Calculated properties

rhodium tantalum silicide Rh2TaSi (#139)
functional: DFT (r2SCAN)
R(450 nm): 50 %
R(550 nm): 52 %
R(633 nm): 50 %
R(650 nm): 50 %

gold tin antimonide AuSn4Sb (#63)
functional: DFT (r2SCAN)
R(450 nm): 76 %
R(550 nm): 80 %
R(633 nm): 81 %
R(650 nm): 81 %